Within DFT-r2SCAN, tetragonal La$_2$ScInO (P4/mmm, No. 123) is found to have an energy above hull of 63 meV/atom, a cohesive energy of 4.96 eV/atom, a states at Fermi level of 0.78 per eV per atom, an unenhanced Sommerfeld coefficient of 9.15 mJ/(mol K²) and a density of 6.33 g/cm³. Within PBEsol+DMFT, orthorhombic NbNi$_2$ (Immm, No. 71) is found to have an electronic heat capacity coefficient γ of 6.747 mJ/(mol K²). hexagonal PdAg (P$\bar{6}$m2, No. 187) was studied in DFT-PBEsol, where its lowest optical phonon at the zone centre (negative if imaginary) equals 80.95 cm⁻¹, its mean linear thermal expansion coefficient at 300 K equals 12.51 10⁻⁶/K, its thermal expansion coefficient across the c axis at 300 K equals 12.42 10⁻⁶/K, its thermal expansion coefficient along the c axis at 300 K equals 12.69 10⁻⁶/K, its mean Grüneisen parameter at 300 K equals 2.292 and its heat capacity at constant pressure at 300 K equals 49.94 J/(mol K). Within r2SCAN+rVV10, trigonal Cs$_3$Ag$_2$PuBr$_9$ (P$\bar{3}$m1, No. 164) is found to have an energy above hull of 15 meV/atom, a cohesive energy of 3.23 eV/atom, a states at Fermi level of 0.31 per eV per atom, an unenhanced Sommerfeld coefficient of 11.1 mJ/(mol K²), a density of 5.08 g/cm³ and a formation energy with spin-orbit coupling of -1.518 eV/atom.